DFT results

formula; symmetry; system; functional; result
orthorhombic YCu6Zn6; Immm; -; DFT-r2SCAN; "average QTAIM atomic volume of Y 15.0 Å^3; average QTAIM atomic volume of Cu 13.4 Å^3; average QTAIM atomic volume of Zn 14.2 Å^3"
rhombohedral Sr2CuO2Br; R-3m; copper-on-strontium antisite (CuSr); r2SCAN with HSE06 band edges; "trap level Et − Ev (0/1−) 1.81 eV; trap depth Ec − Et (0/1−) 2.37 eV"